First-principles data

compound  space group  case  theory  adsorption energy of H2O on a metal or metalloid ion [eV]  adsorption energy of NH3 on a metal or metalloid ion [eV]  adsorption energy of H2O on a metal or metalloid ion less that of NH3 [eV]
monoclinic GaAlO3 (100) surface  C2/m  -  r²SCAN  -0.71  -0.87  0.16
cubic hafnium molybdate (100) surface  P2_13  on: cation  r²SCAN  -1.33  -1.57  0.25